At the r2SCAN level, tetragonal CoNi15Ge4 (space group P4/mmm) shows a shortest Co–Ni distance of 2.47 Å, a nearest-neighbour spacing d(Ni–Ni) of 2.47 Å and a shortest Ni–Ge distance of 2.49 Å.